Computed values

| crystal | symmetry | functional | density [g/cm³] |
|---|---|---|---|
| Fe₂Cs₃Cl₉ | P3̄m1, #164 | r²SCAN+U+rVV10 | 3.58 |